crystal & symmetry & method & computed band gap [eV] & expt. \\
\hline
KTaSiO5 & P41 & HSE06 & 5.7 & - \\
CaSO$_4$ & I4$_1$/amd & evGW0 & 10.2 & - \\
Ca$_3$GaN$_3$ & P6$_3$/m & HSE06 & 1.9 & - \\
zinc-blende BeSe & F$\bar{4}$3m & HSE06@PBE & 3.4 & band gap = 4.2 eV \\